Compound	System	Theory	Remark	Metastable (2-/-) defect level above the top of the valence band [eV]	Metastable (2-/-) defect level below the bottom of the conduction band [eV]
monoclinic zirconia	(Al(Zr) + Sr(Zr)) complex	hybrid DFT (HSE06)	the host may rearrange around Al_Zr–Sr_Zr(-1)	2.11	3.09